Computed values

formula & space group & method & result \\
\hline
TaRuB & Pmma & r2SCAN & 11 component of the elastic stiffness tensor in Voigt notation 513 GPa; 12 component of the elastic stiffness tensor in Voigt notation 265 GPa; 13 component of the elastic stiffness tensor in Voigt notation 155 GPa; 22 component of the elastic stiffness tensor in Voigt notation 367 GPa; 23 component of the elastic stiffness tensor in Voigt notation 257 GPa; 33 component of the elastic stiffness tensor in Voigt notation 543 GPa \\
NbO2 & C2 & r2SCAN & 11 component of the elastic stiffness tensor in Voigt notation 211 GPa; 12 component of the elastic stiffness tensor in Voigt notation 117 GPa; 13 component of the elastic stiffness tensor in Voigt notation 92.1 GPa; 22 component of the elastic stiffness tensor in Voigt notation 310 GPa; 23 component of the elastic stiffness tensor in Voigt notation 82.3 GPa; 33 component of the elastic stiffness tensor in Voigt notation 257 GPa \\
Ag2MnCr2S6 & C2/m & r2SCAN & 44 component of the elastic stiffness tensor in Voigt notation 0.9 GPa; 55 component of the elastic stiffness tensor in Voigt notation 5.4 GPa; 66 component of the elastic stiffness tensor in Voigt notation 40.8 GPa; 15 component of the elastic stiffness tensor in Voigt notation 5.3 GPa; 25 component of the elastic stiffness tensor in Voigt notation 5.4 GPa; 35 component of the elastic stiffness tensor in Voigt notation 25.0 GPa \\
Sr3Zn2In & P4/mmm & r2SCAN & 11 component of the elastic stiffness tensor in Voigt notation 45.8 GPa; 12 component of the elastic stiffness tensor in Voigt notation 18.2 GPa; 13 component of the elastic stiffness tensor in Voigt notation 21.8 GPa; 33 component of the elastic stiffness tensor in Voigt notation 46.7 GPa; 44 component of the elastic stiffness tensor in Voigt notation 25.4 GPa; 66 component of the elastic stiffness tensor in Voigt notation 24.8 GPa \\
CaTi2N3 & Immm & r2SCAN & 11 component of the elastic stiffness tensor in Voigt notation 267 GPa; 12 component of the elastic stiffness tensor in Voigt notation 89.6 GPa; 13 component of the elastic stiffness tensor in Voigt notation 91.8 GPa; 22 component of the elastic stiffness tensor in Voigt notation 399 GPa; 23 component of the elastic stiffness tensor in Voigt notation 130 GPa; 33 component of the elastic stiffness tensor in Voigt notation 372 GPa \\
SrWF5 & C2/c & r²SCAN+U & 11 component of the elastic stiffness tensor in Voigt notation 147 GPa; 12 component of the elastic stiffness tensor in Voigt notation 16.2 GPa; 13 component of the elastic stiffness tensor in Voigt notation 50.1 GPa; 22 component of the elastic stiffness tensor in Voigt notation 122 GPa; 23 component of the elastic stiffness tensor in Voigt notation 53.5 GPa; 33 component of the elastic stiffness tensor in Voigt notation 95.7 GPa \\
Sc6MgHf & P4/mmm & r2SCAN & 11 component of the elastic stiffness tensor in Voigt notation 80.4 GPa; 12 component of the elastic stiffness tensor in Voigt notation 45.6 GPa; 13 component of the elastic stiffness tensor in Voigt notation 46.6 GPa; 33 component of the elastic stiffness tensor in Voigt notation 76.4 GPa; 44 component of the elastic stiffness tensor in Voigt notation 49.5 GPa; 66 component of the elastic stiffness tensor in Voigt notation 48.3 GPa \\
MgCdTeSe & I2_12_12_1 & r²SCAN+rVV10 & 11 component of the elastic stiffness tensor in Voigt notation 57.4 GPa; 12 component of the elastic stiffness tensor in Voigt notation 40.0 GPa; 13 component of the elastic stiffness tensor in Voigt notation 39.9 GPa; 22 component of the elastic stiffness tensor in Voigt notation 57.1 GPa; 23 component of the elastic stiffness tensor in Voigt notation 39.9 GPa; 33 component of the elastic stiffness tensor in Voigt notation 55.3 GPa \\
TiCu4Ag & F-43m & r2SCAN & 11 component of the elastic stiffness tensor in Voigt notation 231 GPa; 12 component of the elastic stiffness tensor in Voigt notation 114 GPa; 44 component of the elastic stiffness tensor in Voigt notation 76.1 GPa \\
Ba4Y2Cu6NiO15 & Cm & r²SCAN+U & 46 component of the elastic stiffness tensor in Voigt notation 0.0 GPa \\
CeMo2SbO9 & C2/c & r²SCAN+U & 44 component of the elastic stiffness tensor in Voigt notation 28.1 GPa; 55 component of the elastic stiffness tensor in Voigt notation 21.3 GPa; 66 component of the elastic stiffness tensor in Voigt notation 21.6 GPa; 15 component of the elastic stiffness tensor in Voigt notation -4.2 GPa; 25 component of the elastic stiffness tensor in Voigt notation 0.1 GPa; 35 component of the elastic stiffness tensor in Voigt notation -2.5 GPa \\
C22H32N2NiO10 & P1 & r²SCAN+rVV10 & 44 component of the elastic stiffness tensor in Voigt notation 8.6 GPa; 55 component of the elastic stiffness tensor in Voigt notation 9.3 GPa; 66 component of the elastic stiffness tensor in Voigt notation 6.6 GPa; 14 component of the elastic stiffness tensor in Voigt notation -1.7 GPa; 15 component of the elastic stiffness tensor in Voigt notation -2.9 GPa; 16 component of the elastic stiffness tensor in Voigt notation -1.4 GPa \\
Ba6As2PN & P2_1/c & r²SCAN+rVV10 & 44 component of the elastic stiffness tensor in Voigt notation 17.8 GPa; 55 component of the elastic stiffness tensor in Voigt notation 12.4 GPa; 66 component of the elastic stiffness tensor in Voigt notation 14.8 GPa; 15 component of the elastic stiffness tensor in Voigt notation 1.3 GPa; 25 component of the elastic stiffness tensor in Voigt notation 3.5 GPa; 35 component of the elastic stiffness tensor in Voigt notation -4.6 GPa \\
MgSe2O7 & P-1 & r2SCAN & 44 component of the elastic stiffness tensor in Voigt notation 22.9 GPa; 55 component of the elastic stiffness tensor in Voigt notation 26.0 GPa; 66 component of the elastic stiffness tensor in Voigt notation 16.1 GPa; 14 component of the elastic stiffness tensor in Voigt notation 0.9 GPa; 15 component of the elastic stiffness tensor in Voigt notation 1.3 GPa; 16 component of the elastic stiffness tensor in Voigt notation -12.7 GPa \\
TlAlO2 & Fd-3m & r2SCAN & 11 component of the elastic stiffness tensor in Voigt notation 126 GPa; 12 component of the elastic stiffness tensor in Voigt notation 96.8 GPa; 44 component of the elastic stiffness tensor in Voigt notation 68.8 GPa \\
C8H4O8Pb2 & P-1 & r²SCAN+rVV10 & 45 component of the elastic stiffness tensor in Voigt notation 9.4 GPa; 46 component of the elastic stiffness tensor in Voigt notation 10.3 GPa; 56 component of the elastic stiffness tensor in Voigt notation 1.7 GPa \\